{"formula": "HgP2", "sg": "R3m", "case": "electrons", "xc": "r2SCAN + SOC", "remark": "The undoped crystal's own electrons and holes change the coefficient by 10 μV/K or more up to 10¹⁸ per cm³ at 600 K and up to 10¹⁹ at 900 K, and the second set's often at heavier doping and lower temperature too. Those values hang on the gap, and on giving electrons and holes the same relaxation time. r2SCAN usually makes a gap too narrow. HSE06 gives these bands a gap of 0.66 eV", "thermopower S with 1e+18 carriers/cm³ at 300 K [uV/K]": -474, "thermopower S with 1e+19 carriers/cm³ at 300 K [uV/K]": -286, "thermopower S with 1e+20 carriers/cm³ at 300 K [uV/K]": -133, "thermopower S with 1e+21 carriers/cm³ at 300 K [uV/K]": -40}
{"formula": "trigonal C3Ta7", "sg": "P-3", "xc": "r2SCAN", "average volume per atom [Å³/atom]": 14.4}
{"formula": "orthorhombic CaCd2O3", "sg": "Cmcm", "xc": "strained cells' levels (r2SCAN, without spin-orbit coupling)", "deformation potential constant for holes [eV]": 1.2}
{"formula": "cubic AuCa2Pd", "sg": "Fm-3m", "xc": "r2SCAN", "mean atoms-in-molecules (AIM) basin volume for Ca [Å³]": 13.7, "mean atoms-in-molecules (AIM) basin volume for Pd [Å³]": 30.3, "mean atoms-in-molecules (AIM) basin volume for Au [Å³]": 32.6}